With DFT-LDA, we obtain for MnFeAu4Ga2 (P4/mmm) a cell volume (8 atoms) of 120.1 Å³.
Calculations on Sc2NiPtBi2 (Pm) with r2SCAN meta-GGA yield a conventional cell volume (Z = 4) of 513.8 Å³.
With DFT-LDA, we obtain for Ga2NAs (P-4m2) a unit-cell volume of 65.02 Å³, a number of atoms in the cell of 4 and a volume per atom of 16.26 Å³.
With DFT (PBE), we obtain for KRe2S6 (Fd-3m) a unit-cell volume (72 atoms) of 1863 Å³.